Crystal & Space group & Functional & Remark & Result \\
\hline
Li2Cu2Br5 & P-1 & r2SCAN+rVV10 & - & cell volume V (9 atoms) 218.9 Å³ \\
O7 Os1 Sb2 & P2$_{1}$/c & r2SCAN+rVV10 & - & cell volume V (80 atoms) 891.2 Å³; volume per atom 11.14 Å³ \\
TlTaSBr4 & C2 & r2SCAN+rVV10 & - & cell volume V (Z = 2) 411.3 Å³ \\
N2 Na1 Sb1 & R$\bar{3}$m & DFT (LDA) & - & cell volume V (hexagonal axes, Z = 3) 149.8 Å³ \\
Ba2PBr & R-3m & DFT-r2SCAN & - & cell volume V (hexagonal axes) 451.4 Å³; number of formula units Z 3; volume per atom 37.61 Å³ \\
CsCr2O6 & Fd-3m & PET-OMat-S (machine-learned potential) & - & cell volume V 979.5 Å³; number of atoms in the cell 72 \\
C6 Fe20 In3 & Fm$\bar{3}$m & DFT-PBE & - & cell volume V (Z = 4) 1228 Å³ \\
PoO2 & Fm-3m & r2SCAN0 & - & cell volume V (Z = 4) 157.4 Å³ \\
Mn2 O1 S3 & Pmn2$_{1}$ & DFT-PBEsol & not the ground state & cell volume V 182.9 Å³; number of atoms in the cell 12 \\
Li2 Na1 Sb1 & Fm$\bar{3}$m & PET-OMat-S (machine-learned potential) & - & cell volume V (16 atoms) 319.1 Å³; volume per atom 19.95 Å³ \\
Cs1 H1 O5 Ta2 & I4$_{1}$md & DFT-r2SCAN & - & cell volume V (Z = 4) 565.9 Å³ \\
B3 beryllium monosulfide & - & rVV10 & - & cell volume V (Z = 4) 116.7 Å³ \\